| compound | symmetry | functional | maximum integrated spin magnetization within an atomic sphere [μ_B] |
|---|---|---|---|
| PtCrSe4 (platinum chromium selenide) | C2/m | r²SCAN+rVV10 | 2.77 |